First-principles data

A two-dimensional (2D) nanosheet of CaPb2Br6 (C2/m) (2 layers) was studied in rVV10 (remark: doubtful), where its hole mass (harmonic mean over directions) equals 2.994 m_e.

C10H22 (P-1) was studied in optB88-vdW (remark: doubtful), where its hole mass (harmonic mean over directions) equals 2.550 m_e.

SrWO4 (strontium tungstate) (P2/c) (+3% uniaxial strain along [001]) was studied in mBEEF, where its hole mass (harmonic mean over directions) equals 2.118 m_e.

Within DFT (r2SCAN), RbLiSO4 (lithium rubidium sulfate) (F-43m) (remark: doubtful) is found to have a hole mass (harmonic mean over directions) of 2.641 m_e.

K2InGaH4 (Amm2) was studied in rSCAN (remark: doubtful), where its hole mass (harmonic mean over directions) equals 0.176 m_e.

Within DFT (LDA), C18H12N4 (P-1) (remark: doubtful) is found to have a hole mass (harmonic mean over directions) of 0.894 m_e.

Within LMBJ, BeHgSn2As4 (I-42m) is found to have a hole mass (harmonic mean over directions) of 0.098 m_e.

Within DFT (PBEsol), RbCNS (Pbcm) (on the lattice of KCNS) (remark: doubtful) is found to have a hole mass (harmonic mean over directions) of 1.496 m_e.

In5AlP4As2 (P3m1) was studied in DFT (r2SCAN), where its hole mass (harmonic mean over directions) equals 0.182 m_e.

Within DFT (PBEsol), MgCdZnHgSe4 (Pmm2) (1 + 1 superlattice) is found to have a hole mass (harmonic mean over directions) of 0.178 m_e.

SiO2 (silica) (Ama2) (at 8 GPa) was studied in mBJ (remark: doubtful), where its hole mass (harmonic mean over directions) equals 4.687 m_e.

Within rSCAN, CsRbNaP (P63mc) (remark: doubtful) is found to have a hole mass (harmonic mean over directions) of 1.318 m_e.